Be₃Al₂Si₆O₁₈ beryl by r2SCAN meta-GGA → band center of the strongest IR absorption 1204 cm⁻¹, maximum IR mode intensity 4800 km/mol, total infrared absorption intensity 24889 km/mol, maximum polar-mode LO frequency ωLO 1296 cm⁻¹
SrMoO4 in P21/c by r2SCAN meta-GGA → band center of the strongest IR absorption 823 cm⁻¹, maximum IR mode intensity 856 km/mol, total infrared absorption intensity 3322 km/mol, maximum polar-mode LO frequency ωLO 938 cm⁻¹